First-principles data

Within r²SCAN, CuBeAs in P4/nmm, No. 129 is found to have a cell volume (Z = 2) of 84.18 Å³.
BiCd₂Mn₂InTe₄ in Imm2, No. 44 was studied in r²SCAN+rVV10, where its conventional cell volume (20 atoms) equals 674.2 Å³.
Within HSE, CdPbHg₄Se₂Te₄ in C2, No. 5 is found to have a unit cell volume of 805.3 Å³, a number of atoms in the cell of 24 and a volume per atom of 33.55 Å³.
Within optB88-vdW, Pt₂Pd in Fmmm, No. 69 is found to have a conventional cell volume of 186.9 Å³ and a number of atoms in the cell of 12.
delta-niobium nitride was studied in GGA-PBE, where its cell volume equals 85.77 Å³, its number of atoms in the cell equals 8 and its volume per atom equals 10.72 Å³.
CaAl2Si2-type BaCd2As2 in P-3m1 was studied in GGA-PBEsol, where its unit cell volume (5 atoms) equals 134.7 Å³.
Within r²SCAN, Ca₃Pd₆In₂ in Im3̄m, No. 229 is found to have a unit cell volume of 923.6 Å³, a number of atoms in the cell of 44 and a volume per atom of 20.99 Å³.
Within PET-OMat-S (machine-learned potential), V5Pt in Cmmm is found to have a unit cell volume of 164.1 Å³ and a number of formula units Z of 2.